DFT results

When BiGeSbO6 (P312) is calculated with r2SCAN, the mass per unit volume is 7.23 g/cm³, the energy above the convex hull of competing phases is 4 meV atom⁻¹ and the E_coh per atom is 4.47 eV/atom.
When PbAu2Y2 (P4_2/mnm) is calculated with r2SCAN, the mass per unit volume is 10.82 g/cm³, the energy above the convex hull of competing phases is 3 meV atom⁻¹, the E_coh per atom is 4.45 eV/atom and the density of states at the Fermi energy is 0.29 per eV per atom.